First-principles data

Formula	Symmetry	Case	Theory	Surface energy [J/m²]
Hf<sub>3</sub>Fe<sub>8</sub>Ga intermetallic	No. 160	(0001) face	DFT (r2SCAN)	1.9